Crystal; Symmetry; Method; Remark; Result
tetragonal zircon BiVO4; I41/amd; r²SCAN+rVV10; -; "unit cell volume 340.1 Å³; number of atoms in the cell 24"
CsMo6Te7; R-3; r2SCAN meta-GGA; -; "unit cell volume (hexagonal axes, Z = 6) 2431 Å³; volume per atom 28.94 Å³"
triclinic PSiF7; P-1; rVV10; -; "unit cell volume 255.9 Å³; number of formula units Z 2"
orthorhombic Ni-Be-Al compound NiBeAl3; Cmcm; r2SCAN meta-GGA; -; unit cell volume (20 atoms) 270.0 Å³
rhombohedral cobalt nickel silicide Co3NiSi4; R3; GFN1-xTB (tight binding); -; unit cell volume (hexagonal axes, 24 atoms) 280.3 Å³
tetragonal lithium magnesium cadmium phosphide Li5Mg2Cd3P5; I-4m2; r2SCAN meta-GGA; -; "unit cell volume 553.5 Å³; number of atoms in the cell 30"
NbMoSi2C4; P3m1; r2SCAN meta-GGA; -; unit cell volume (8 atoms) 95.84 Å³
monoclinic neodymium manganese gallium oxide Nd2MnGaO6; P2_1/c; HSE06 hybrid DFT; -; unit cell volume (Z = 2) 236.6 Å³
hexagonal yttrium aluminum carbide YAl2C2; P6_3/mmc; r2SCAN meta-GGA; -; unit cell volume (Z = 4) 276.8 Å³
rock-salt HgO; Fm-3m; r²SCAN+rVV10; -; "unit cell volume (Z = 4) 113.0 Å³; volume per atom 14.12 Å³"
trigonal PbSbAsO6; P312; MACE-MPA-0 (machine-learned potential); -; unit cell volume (9 atoms) 128.4 Å³
trigonal hafnium niobium nitride HfNbN2; P3m1; MACE-MPA-0 (machine-learned potential); doubtful: it relaxed to a cell whose proportions differ from the given one's by over 8%; unit cell volume (Z = 1) 54.89 Å³
orthorhombic lithium manganese gallium arsenide LiMnGaAs2; Pmmn; r²SCAN+rVV10; -; "unit cell volume 201.2 Å³; number of atoms in the cell 10"
triclinic indium gallium aluminum oxide In5GaAl2O12; P1; PET-OMAD-S (machine-learned potential); -; "unit cell volume 230.2 Å³; number of formula units Z 1"
hexagonal Ba2H3NO6; P-62m; PBE+D3(BJ); -; "unit cell volume 160.8 Å³; number of atoms in the cell 12"
orthorhombic La2NCl3; Ibam; DFT (PBE); -; "unit cell volume 602.4 Å³; number of atoms in the cell 24"
rhombohedral mercury platinum oxide HgPtO2; R-3m; DFT (PBE); -; "unit cell volume (hexagonal axes) 185.7 Å³; number of atoms in the cell 12"
Ta2P3; P-6m2; MACE-MPA-0 (machine-learned potential); -; "unit cell volume 82.51 Å³; number of atoms in the cell 5; volume per atom 16.50 Å³"
tetragonal cobalt germanide CoGe2; I4/mmm; vdW-DF3-opt2; -; "unit cell volume 82.91 Å³; number of atoms in the cell 6; volume per atom 13.82 Å³"
orthorhombic AlBNP; Pmc2_1; SCAN+rVV10; -; unit cell volume (8 atoms) 91.72 Å³
tetragonal Sc-V compound ScV2; I4/mmm; DFT (PBEsol); -; unit cell volume (6 atoms) 97.38 Å³
orthorhombic calcium tin oxide Ca2SnO4; Pbam; DFT (PBEsol); -; "unit cell volume 181.1 Å³; number of atoms in the cell 14; volume per atom 12.93 Å³"
rhombohedral Cd3Hg2S2Te3; R3m; r²SCAN+D3(BJ); -; "unit cell volume (hexagonal axes) 921.1 Å³; number of formula units Z 3"
tetragonal Si5CGe4; I-4m2; DFT (PBEsol); -; unit cell volume (20 atoms) 372.4 Å³